* chalcopyrite Ga0.5Al0.5As [I-42d]: SevenNet-0 (machine-learned potential) cell volume V 378.4 Å³, number of atoms in the cell 16, volume per atom 23.65 Å³